Computed values

With r²SCAN+rVV10 with HSE06 band edges, we obtain for a Ti atom occupying a Nb lattice site (TiNb) in NbAgRb₂S₄ (Fddd, no. 70) (in the growth environment that most promotes this defect) a formation energy (E_F = E_g/2) of 0.24 eV.

Calculations on Au₂CuAsTe₄ (I4̄2m, no. 121) with PBEsol (remark: without LO-TO splitting) yield a top zone-centre optical mode of 185 cm^-1.

With r2SCAN, we obtain for Mg2Cu (Fddd) a dimensionless electron–phonon coupling (EPC) strength λ of 0.19, a Σλ_ν/λ for the three lowest phonon branches (ν = 1–3) of 17 %, a SC transition temperature (Tc) of 0.00 K, a superconducting Tc from anisotropic theory of 0.00 K, a phonon-enhanced Sommerfeld coefficient of 2.3 mJ/(K² mol of formula units) and a density of states at the Fermi level for both spins of 0.28 per eV per atom.

With r2SCAN, we obtain for Be₂Na₂Si₃O₉ (Pnma, no. 62) a 3p-projected electron count per Si site in the occupied bands of 0.9, an occupied Si 3p band centre relative to the VBM of -4.54 eV, a 2p-projected electron count per O site in the occupied bands of 5.2 and an occupied O 2p band centre relative to the VBM of -2.77 eV.

With r²SCAN+rVV10 with HSE06 band edges, we obtain for AgScO₂(0001) deposited on ZnO(0001)A a VBM of AgScO₂ relative to ZnO of 0.24 eV and a CBM of AgScO₂ relative to ZnO of 1.24 eV.

Calculations on valence-band holes in PbSb2O6-type SrSb₂O₆ (P3̄1m, no. 162) with HSE06 with spin–orbit coupling (remark: The holes are so heavy that they may hop rather than move in bands, which the calculation assumes) yield a Seebeck coefficient at 600 K and a carrier concentration of 1e+18 cm⁻³ of 864 μV/K, a Seebeck coefficient at 600 K and a carrier concentration of 1e+19 cm⁻³ of 666 μV/K, a Seebeck coefficient at 600 K and a carrier concentration of 1e+20 cm⁻³ of 468 μV/K and a Seebeck coefficient at 600 K and a carrier concentration of 1e+21 cm⁻³ of 270 μV/K.

With r²SCAN+rVV10 with HSE06 band edges, we obtain for P63/mmc SrCuAs(0001) on P-3c1 Mg4Nb2O9(0001) a VBM of SrCuAs relative to Mg₄Nb₂O₉ of 5.13 eV and a CBM of SrCuAs relative to Mg₄Nb₂O₉ of 0.412 eV.

With r²SCAN+rVV10, we obtain for TlAgTe (Pnma) a hole effective mass along the c axis of 0.43 mₑ, an effective mass of holes in the b direction of 0.66 mₑ and a m_h* along a of 1.0 mₑ.

Calculations on valence-band holes in β-Ag₂Te (P2₁/c, no. 14) with r²SCAN with spin–orbit coupling (remark: The undoped crystal's own electrons and holes change the coefficient by 10 μV/K or more up to 10²⁰ per cm³ at 300 K, up to 10²⁰ at 600 K and up to 10²⁰ at 900 K, and the second set's often at heavier doping and lower temperature too. Those values hang on the overlap, and on giving electrons and holes the same relaxation time. r2SCAN can close a real gap. HSE06 gives these bands a gap of 0.03 eV) yield a (S²σ/τ)_max at T = 300 K of 20 ×10¹⁰ W/(m K² s), a (S²σ/τ)_max at T = 600 K of 47 ×10¹⁰ W/(m K² s) and a (S²σ/τ)_max at T = 900 K of 65 ×10¹⁰ W/(m K² s).

With r²SCAN+U shifted to the HSE06 gap, we obtain for RhCoYb₂O₆ (C2/m, no. 12) a refractive index (589 nm, 4° from c) of 2.80, a real part of the refractive index for E ∥ b at 589 nm of 3.22 and a refractive index at 589 nm for light polarized almost perpendicular to the bc plane of 3.23.

Calculations on PtLaGe (I4₁md, no. 109) with r2SCAN yield a plasma frequency along the a axis of 3.2 eV and a ħω_p,c of 2.6 eV.

With r2SCAN, we obtain for Al₂Ru₃Si (Cmmm, no. 65) an E_form of -0.76 eV atom⁻¹.

With r²SCAN+rVV10, we obtain for the neutral Co vacancy (VCo) in CoCaSi (P4/nmm, no. 129) (Co-rich) a defect formation energy without geometry optimisation of 2.09 eV and a ΔM_tot of 0.0 Bohr magnetons.

Calculations on BaO (P6₃/m, no. 176) with HSE06 yield a calculated band gap of 2.44 eV. Experiment gives BaO (Fm-3m) a band gap of 4.2 eV (single crystal).

With r2SCAN, we obtain for Mg₂GaO₅B (Pbam, no. 55) a rigidity modulus of 90.3 GPa, a Young's modulus E of 231 GPa, a Poisson's ratio of 0.28, a density of 4.14 g cm⁻³, a modulus of hydrostatic compression of 173 GPa and a universal anisotropy index A^U of 1.1.

Calculations on amorphous Si85C15 at 2.435 g/cm³ with r²SCAN with HSE06's shift (remark: a learned potential made the glass; this method failed a lab check: refractive index) yield a real part of the refractive index at 633 nm of 3.943.